First-principles data

CdTi intermetallic (space group P-6m2, #187), on the lattice of MgTi; HSE12; density of states N(E) averaged over approximately EF ± 0.2 eV: 0.397 states/eV per atom
aluminum germanide AlGe (space group P-1, #2); WC; density of states N(E) averaged over approximately EF ± 0.2 eV: 0.054 states/eV per atom
cobalt nitride CoN (space group F-43m, #216), -2% biaxial strain in the (110) plane; rSCAN; density of states N(E) averaged over approximately EF ± 0.2 eV: 0.700 states/eV per atom; mean carrier speed at the Fermi energy: 4.989 10⁵ m/s
Mg2Ge2Se3Te3 (space group Cm); rev-vdW-DF2; density of states N(E) averaged over approximately EF ± 0.2 eV: 0.158 states/eV per atom